DFT results

Pb(111)/TiO2-terminated BaTiO3(001) stack; r2SCAN+rVV10; spacing: 2.73 Å
Re(0001)/C49-structured TiSi2(001) stack; r2SCAN+rVV10; spacing: 1.88 Å